{"formula": "In0.63Sn0.37O1.69 glass", "xc": "r²SCAN+rVV10", "remark": "a learned potential made the glass", "S_vib(300 K) [k_B per atom]": 2.57, "zero-point vibrational energy [meV per atom]": 63.5}
{"formula": "Co4Ni", "sg": "C2/m", "xc": "PBEsol+DMFT", "electronic heat capacity coefficient [mJ/(mol K²)]": 65.10}
{"formula": "Au2SnY", "sg": "#194", "xc": "r²SCAN", "energy above the hull (EAH) [meV per atom]": 19, "E_coh [eV atom⁻¹]": 4.29, "DOS at EF [per eV per atom]": 0.40, "γ_band [mJ/(mol K²)]": 3.76, "volumetric mass density [g/cm³]": 11.28, "formation enthalpy with spin-orbit coupling [eV atom⁻¹]": -0.750}
{"formula": "Ba2MgP2", "sg": "Cmc21", "xc": "r²SCAN+rVV10", "isochoric molar heat capacity at 50 K [J/(mol K)]": 40.5, "isochoric molar heat capacity at 100 K [J/(mol K)]": 80.0, "isochoric molar heat capacity at 200 K [J/(mol K)]": 109.5, "isochoric molar heat capacity at 298 K [J/(mol K)]": 117.5, "isochoric molar heat capacity at 600 K [J/(mol K)]": 123.0, "isochoric molar heat capacity at 1000 K [J/(mol K)]": 124.0}
{"formula": "PtNi4In", "sg": "P-6m2", "xc": "PBEsol+DMFT", "electronic heat capacity coefficient [mJ/(mol K²)]": 36.534}
{"formula": "an amorphous solid of 21.0% Se, 79.0% Te by atoms", "xc": "r²SCAN+rVV10", "remark": "a learned potential made the glass", "S_vib(300 K) [k_B per atom]": 6.09, "zero-point vibrational energy [meV per atom]": 17.2}
{"formula": "BaP2Ru2", "sg": "#139", "xc": "r²SCAN", "energy above the hull (EAH) [meV per atom]": 0.0, "E_coh [eV atom⁻¹]": 5.36, "DOS at EF [per eV per atom]": 0.32, "γ_band [mJ/(mol K²)]": 3.80, "volumetric mass density [g/cm³]": 6.69}
{"formula": "chalcopyrite CuInS2", "sg": "I-42d", "xc": "PET-OMAD-S (machine-learned potential)", "lowest zone-center optical phonon frequency (negative if imaginary) [cm-1]": 65.36, "mean linear expansion coefficient α at 300 K [ppm/°C]": 5.316, "average Grüneisen parameter at 300 K": 0.630, "heat capacity Cp at 300 K [J/(mol K)]": 92.00, "entropy at 298.15 K [J/(mol K)]": 136.56}
{"formula": "MgIr2Ge", "sg": "Fm-3m", "xc": "r²SCAN", "energy above the hull (EAH) [meV per atom]": 80, "E_coh [eV atom⁻¹]": 5.31, "DOS at EF [per eV per atom]": 0.26, "γ_band [mJ/(mol K²)]": 2.44, "volumetric mass density [g/cm³]": 14.17, "formation enthalpy with spin-orbit coupling [eV atom⁻¹]": -0.321}
{"formula": "NV2Zr", "sg": "#65", "case": "at 10 GPa", "xc": "PBEsol+DMFT", "electronic heat capacity coefficient [mJ/(mol K²)]": 10.136}
{"formula": "Sr3Zn3Al", "sg": "C2/m", "xc": "r²SCAN", "energy above the hull (EAH) [meV per atom]": 13, "E_coh [eV atom⁻¹]": 2.14, "DOS at EF [per eV per atom]": 0.64, "γ_band [mJ/(mol K²)]": 10.50, "volumetric mass density [g/cm³]": 4.08}
{"formula": "AgO8ScSe2", "sg": "#12", "xc": "r²SCAN", "isochoric molar heat capacity at 50 K [J/(mol K)]": 58, "isochoric molar heat capacity at 100 K [J/(mol K)]": 114, "isochoric molar heat capacity at 200 K [J/(mol K)]": 184, "isochoric molar heat capacity at 298 K [J/(mol K)]": 222, "isochoric molar heat capacity at 600 K [J/(mol K)]": 271, "isochoric molar heat capacity at 1000 K [J/(mol K)]": 288}
{"formula": "InNiSc2", "sg": "#123", "xc": "r²SCAN", "energy above the hull (EAH) [meV per atom]": 29, "E_coh [eV atom⁻¹]": 4.29, "DOS at EF [per eV per atom]": 0.52, "γ_band [mJ/(mol K²)]": 4.92, "volumetric mass density [g/cm³]": 5.76}
{"formula": "Ca3O6Ru", "sg": "#148", "xc": "r²SCAN", "vib. entropy (50 K) [J/(mol K)]": 8, "vib. entropy (100 K) [J/(mol K)]": 40, "vib. entropy (200 K) [J/(mol K)]": 121, "vib. entropy (298 K) [J/(mol K)]": 193, "vib. entropy (600 K) [J/(mol K)]": 346, "vib. entropy (1000 K) [J/(mol K)]": 469}
{"formula": "Na2SnGeBr6", "sg": "R3", "xc": "r²SCAN+rVV10, harmonic", "upper bound over lower bound of the lowest forbidden phonon frequency range (DFT-r2SCAN, 1 if there is none)": 1, "phonon zero-point energy computed with the r2SCAN functional [meV per atom]": 18.7, "DFT (r2SCAN) vibrational entropy at T = 298 K [J/(mol K)]": 482}
{"formula": "GeP", "sg": "#164", "xc": "r²SCAN+rVV10", "energy above the hull (EAH) [meV per atom]": 78, "E_coh [eV atom⁻¹]": 3.75, "DOS at EF [per eV per atom]": 0.18, "γ_band [mJ/(mol K²)]": 0.84, "volumetric mass density [g/cm³]": 4.39, "experiment": "GeP (tetragonal high-pressure phase (distorted NaCl), quenched, I4mm): density = 4.9 g/cm³ (X-ray density)"}
{"formula": "CoLa2Si2", "sg": "#12", "xc": "r²SCAN", "energy above the hull (EAH) [meV per atom]": 81, "E_coh [eV atom⁻¹]": 5.01, "DOS at EF [per eV per atom]": 0.51, "γ_band [mJ/(mol K²)]": 6.00, "volumetric mass density [g/cm³]": 5.88}
{"formula": "CoTi4Zn", "sg": "#123", "xc": "r²SCAN", "energy above the hull (EAH) [meV per atom]": 0.0, "E_coh [eV atom⁻¹]": 4.39, "DOS at EF [per eV per atom]": 0.54, "γ_band [mJ/(mol K²)]": 7.68, "volumetric mass density [g/cm³]": 5.73}
{"formula": "BiMg4NSn", "sg": "#63", "xc": "r²SCAN", "energy above the hull (EAH) [meV per atom]": 131, "E_coh [eV atom⁻¹]": 2.83, "DOS at EF [per eV per atom]": 0.34, "γ_band [mJ/(mol K²)]": 5.60, "volumetric mass density [g/cm³]": 5.21, "formation enthalpy with spin-orbit coupling [eV atom⁻¹]": -0.379}
{"formula": "Al2GeMgN4", "sg": "#121", "xc": "first-order quasi-harmonic phonons in HSE06 (with r²SCAN's k-mesh correction)", "HSE06 bulk modulus (Reuss average) at 300 K [GPa]": 185.8, "HSE06 average coefficient of linear thermal expansion between 300 and 1000 K [ppm/°C]": 5.2, "mean linear thermal expansivity αV/3 at 300 K from HSE06 [ppm/°C]": 3.4, "HSE06 Grüneisen parameter γ at 300 K": 0.79, "Cp(300 K) from HSE06 [J/(mol K)]": 128.0, "isochoric temperature derivative of pressure at 300 K from the HSE06 hybrid functional [MPa/K]": 1.89}
{"formula": "B2Ge2O7", "sg": "#8", "xc": "r²SCAN, harmonic, at constant volume", "lattice specific heat at 298 K in the harmonic approximation (r2SCAN) [J/(mol K)]": 166}
{"formula": "AgInTi4", "sg": "#65", "xc": "r²SCAN", "energy above the hull (EAH) [meV per atom]": 6, "E_coh [eV atom⁻¹]": 4.14, "DOS at EF [per eV per atom]": 0.58, "γ_band [mJ/(mol K²)]": 8.16, "volumetric mass density [g/cm³]": 6.45}
{"formula": "GaMg2NiO6", "sg": "#146", "xc": "PBEsol+DMFT", "electronic heat capacity coefficient [mJ/(mol K²)]": 8.64}
{"formula": "ZnBe2S3", "sg": "Fdd2", "xc": "r²SCAN", "isochoric molar heat capacity at 50 K [J/(mol K)]": 15.6, "isochoric molar heat capacity at 100 K [J/(mol K)]": 46.2, "isochoric molar heat capacity at 200 K [J/(mol K)]": 94.2, "isochoric molar heat capacity at 298 K [J/(mol K)]": 118.2, "isochoric molar heat capacity at 600 K [J/(mol K)]": 140.4, "isochoric molar heat capacity at 1000 K [J/(mol K)]": 146.4}